First-principles data

* non-crystalline Sn–Ge–As–Te (15 at.% Sn, 35 at.% Ge, 15 at.% As and 35 at.% Te): r2SCAN+rVV10 (remark: a learned potential made the glass) mass density 5.63 g/cm3
* TiWB₃ in Cmcm: r²SCAN ρ 9.51 g/cm3, signed distance to the hull of all other phases (positive above) 2 meV/atom, cohesive energy 7.06 eV per atom, Fermi-level density of states 0.25 per eV per atom
* inverse spinel Mg₂SnO₄ in Imma: r²SCAN ρ 4.76 g/cm3, signed distance to the hull of all other phases (positive above) 10 meV/atom, cohesive energy 5.08 eV per atom [experimental value: Mg2SnO4 (spinel, Fd-3m): density 4.864 g/cm³ (X-ray density)]
* ZnInGaTeS₃ in P1: HSE06 ρ 4.456 g/cm3, mean nearest-neighbour distance 2.383 Å, lattice constant a 5.513 Å, b lattice parameter 5.587 Å, lattice constant c 6.759 Å, mean bond length at the Te site for 3-fold coordination 2.674 Å
* Sr₃Zn₂Sb₄ in C2/m: r²SCAN ρ 5.39 g/cm3, signed distance to the hull of all other phases (positive above) 9 meV/atom, cohesive energy 2.92 eV per atom, Fermi-level density of states 0.10 per eV per atom
* Al₈P₅Sb₃ in Pm: r²SCAN ρ 3.246 g/cm3, mean nearest-neighbour distance 2.428 Å, lattice constant a 6.636 Å, b lattice parameter 4.040 Å, lattice constant c 14.04 Å, conventional unit-cell parameter β 90.00 degrees
* Cs₂HgTe in Fm3̄m: r2SCAN+rVV10 ρ 5.68 g/cm3, signed distance to the hull of all other phases (positive above) 12 meV/atom, cohesive energy 2.14 eV per atom
* Sn₃Si in P1̄: r²SCAN ρ 5.14 g/cm3, signed distance to the hull of all other phases (positive above) 60 meV/atom, Fermi-level density of states 0.05 per eV per atom
* Zr₂FeNi in Amm2: r²SCAN ρ 7.24 g/cm3
* amorphous Sb43Si19Se28Te10: r2SCAN+rVV10 (remark: a learned potential made the glass) mass density 4.927 g/cm3, Young's modulus 25.009 GPa, average CN 2.867, average nearest-neighbor bond length 2.633 Å, formation energy relative to the pure elements -0.070 eV per atom
* Ni₈Be₈H in P4/mmm: r²SCAN ρ 6.34 g/cm3, cohesive energy 4.50 eV per atom, Fermi-level density of states 0.295 per eV per atom
* InAlTe₃ in C2/m: r2SCAN+D3(BJ) ρ 5.184 g/cm3, mean nearest-neighbour distance 2.672 Å, lattice constant a 14.22 Å, b lattice parameter 4.178 Å, lattice constant c 11.37 Å, conventional unit-cell parameter β 95.69 degrees
* W₉C in Pmn2₁: r²SCAN ρ 18.56 g/cm3, signed distance to the hull of all other phases (positive above) 66 meV/atom, cohesive energy 7.90 eV per atom, Fermi-level density of states 0.41 per eV per atom
* WGaSi in Fdd2: r²SCAN ρ 10.94 g/cm3, signed distance to the hull of all other phases (positive above) 118 meV/atom, cohesive energy 5.24 eV per atom, Fermi-level density of states 0.40 per eV per atom
* rock-salt InSe: r2SCAN+rVV10 ρ 6.50 g/cm3, signed distance to the hull of all other phases (positive above) 98 meV/atom, cohesive energy 3.23 eV per atom, Fermi-level density of states 0.50 per eV per atom [experimental value: InSe (phase not stated): density 5.55 g/cm³]
* ScAt₃ in C2/m: r2SCAN+rVV10 ρ 6.79 g/cm3, formation enthalpy with spin-orbit coupling -1.011 eV per atom